Simulation summary

Formula, Space group, Method, Result
Ir2RhZr3, #71, DFT-r2SCAN, V_zz at the Rh nucleus -11.0 ×10²¹ V/m²; rhodium electric field gradient (EFG) asymmetry parameter 0.07
GaFe2CrC, #123, DFT-r2SCAN, CIELAB lightness L* 74; color coordinate a* 2; b* coordinate in CIELAB colour space 4; colour coordinate C* (CIELAB) 4
Ru6V5Ti, #71, DFT-r2SCAN, volume magnetization μ_0M 0.27 T; degree of spin polarisation at the Fermi energy 66 %
ZnKSb, #187, r2SCAN+rVV10, average atomic basin volume of potassium from Bader analysis 23.1 Å3; average atomic basin volume of zinc from Bader analysis 23.7 Å3; average atomic basin volume of antimony from Bader analysis 45.5 Å3